First-principles data

HSE06+D3 predicts that SnGe4Te5 (R3m) has a net magnetic moment μ of 0.00 Bohr magnetons per atom.
r2SCAN gives praseodymium orthoaluminate (Pm$\bar{3}$m, cubic) (remark: 4f levels left out) an E above hull of 12 meV/atom and a volumetric mass density of 6.72 g cm⁻³.
HSE06 predicts that AlGa$_{3}$N$_{4}$ (R3m, rhombohedral) (-0.8% uniaxial strain along [11-20]) has a lattice constant a of 3.158 Å, a c-axis lattice parameter of 30.97 Å, a volumetric mass density of 5.472 g cm⁻³, an average nearest-neighbour interatomic distance of 1.919 Å, a min. Ga–1NN distance of 1.933 Å and a longest Ga–neighbour distance in the first coordination sphere of 1.958 Å.
LDA predicts that a neutral Se-on-Sn antisite (site 2 of 3) in Sn3PtS4Se4 (P1) (24-atom cell, from the pure elements) (remark: doubtful: it includes the strain energy of another functional's geometry) has a formation enthalpy of 1.74 eV.
r2SCAN predicts that SnGa$_{3}$La$_{4}$ (Pmm2, orthorhombic) has a distance between nearest gallium atoms of 2.67 Å, a first-neighbor distance r(Ga–Sn) of 2.78 Å, a first-neighbor distance r(La–Ga) of 3.27 Å and a first-neighbor distance r(La–Sn) of 3.30 Å.
PBEsol+DMFT at 600 K predicts that Ge$_{2}$VO$_{6}$ (C2/c, monoclinic) has a DMFT magnetic-ion character of the band-edge states (lesser of the two edge values, 0 if there is no gap or a broad band defines it) of 79 %.
r2SCAN gives neodymium ultraphosphate (Pmna, orthorhombic) a mean Bader effective charge Q$_{B}$ of Nd of 2.46 e, a mean Bader effective charge Q$_{B}$ of P of 3.88 e and a mean Bader effective charge Q$_{B}$ of O of -1.56 e.
r2SCAN gives Sc3AuZn2 (P-3m1) a modulus of rigidity of 45.3 GPa, an elastic modulus of 117 GPa, a Poisson's ratio (μ) of 0.29, a volumetric mass density of 6.82 g cm⁻³, a bulk modulus (K) of 93.0 GPa and an A$_{U}$ of 1.3.
r2SCAN gives Hf2NiPd (C2/m) an unscreened Drude plasma energy of 3.15 eV, an unscreened plasma energy (minimum over polarisation directions) of 2.40 eV, a position of the lowest plasmon resonance of 14.29 eV, a Q$_{LSP}$ (−ε′/ε″) at 633 nm of 0.08, a total solar absorptance of an opaque surface of 42 % and a T$_{lum}$ (film thickness 10 nm) of 28 %.
HSE06 + SOC gives free carriers (electrons) in scotlandite (lead sulphite) a S (300 K, doping 1e+18 cm⁻³) of -552 μV/K, a S (300 K, doping 1e+19 cm⁻³) of -356 μV/K, a S (300 K, doping 1e+20 cm⁻³) of -178 μV/K and a S (300 K, doping 1e+21 cm⁻³) of -81 μV/K.
r2SCAN+rVV10 gives BiK$_{2}$Cs$_{4}$As (P$\bar{6}$m2, hexagonal) a Bi 6p PDOS per atom integrated over occupied states of 4.7, a normalized first moment of the occupied Bi 6p projected density of states about the VBM of -0.42 eV, an As 4s PDOS per atom integrated over occupied states of 1.8, a normalized first moment of the occupied As 4s projected density of states about the VBM of -8.36 eV, an As 4p PDOS per atom integrated over occupied states of 4.7 and a normalized first moment of the occupied As 4p projected density of states about the VBM of -0.35 eV.
r2SCAN gives BiGd$_{3}$O$_{3}$ (C2/m, monoclinic) a V$_{zz}$(Bi) of -8.23 ×10²¹ V/m², a Bi quadrupolar asymmetry parameter η$_{Q}$ of 0.93, an absolute value of eQV_zz/h at the bismuth nucleus of 84.0 MHz and a highest ν$_{NQR}$(Bi) of 13.0 MHz.
r2SCAN+rVV10 gives a film of ε-Cu$_{15}$Si$_{4}$(110) on grossite CaAl$_{4}$O$_{7}$(11$\bar{1}$) a minimum interfacial distance of 1.94 Å and an interfacial dipole shift of -0.887 eV.
r2SCAN gives MnLi$_{2}$NaH$_{6}$ (R3, rhombohedral) a V$_{zz}$(Na) of 0.94 ×10²¹ V/m², a Na quadrupolar asymmetry parameter η$_{Q}$ of 0.29, an absolute value of eQV_zz/h at the sodium nucleus of 2.37 MHz, a highest ν$_{NQR}$(Na) of 1.20 MHz, a V$_{zz}$(Mn) of 11.7 ×10²¹ V/m² and a Mn quadrupolar asymmetry parameter η$_{Q}$ of 0.26.
r2SCAN+rVV10 predicts that CaPbInCl5 (C2/c) has a V$_{zz}$(Ca) of 2.20 ×10²¹ V/m², a Ca quadrupolar asymmetry parameter η$_{Q}$ of 0.38, an absolute value of eQV_zz/h at the calcium nucleus of 2.17 MHz, a highest ν$_{NQR}$(Ca) of 0.459 MHz, a V$_{zz}$(Pb) of 7.58 ×10²¹ V/m² and a Pb quadrupolar asymmetry parameter η$_{Q}$ of 0.08.
r2SCAN predicts that Sc2PtCuAl4 (Amm2) has a V$_{zz}$(Cu) of 2.79 ×10²¹ V/m², a Cu quadrupolar asymmetry parameter η$_{Q}$ of 0.30, an absolute value of eQV_zz/h at the copper nucleus of 14.8 MHz and a highest ν$_{NQR}$(Cu) of 7.53 MHz.